- W0.5Mo0.5S2/ZrSeS bilayer: r2SCAN+rVV10 E_bind 15.77 meV Å⁻², vdW gap width 3.325 Å, interface dipole -0.054 eV
- Pb2MgSnCl8 (P2/m): r2SCAN+rVV10 electron DOS effective mass 1.6 m₀, NC (300 K) 5.1e+19 per cm³, energy of the next conduction band above the lowest one 0.19 eV, mh* 1.3 m₀, hole density-of-states effective mass 2.1 m₀, effective valence band density of states (300 K) 7.9e+19 per cm³
- monoclinic BaGaSn2 (P21/m): r2SCAN electron occupation of the 5s subshell per tin atom 1.5, mean energy of the filled tin 5s states measured from the Fermi level -7.42 eV, electron occupation of the 5p subshell per tin atom 2.9, mean energy of the filled tin 5p states measured from the Fermi level -2.82 eV
- trigonal CeNiBr6 (P-31m): r2SCAN+U+rVV10 average spin moment ms per Ni site including the moments it induces 2 μ_B